Computed values

- Sc(SeO3)(OH) (P-1): r2SCAN shifted to the HSE06 gap lowest photon energy with direct absorption coefficient α_dir ≥ 1 μm⁻¹ 5.79 eV, calculated offset of the absorption onset above the band gap 0.10 eV, lowest photon energy with direct absorption coefficient α_dir ≥ 10 μm⁻¹ 5.92 eV, direct optical absorption coefficient α at λ = 589 nm 0.00 per μm, ideal PCE at 0.5 μm absorber thickness (direct transitions only) 0.0 %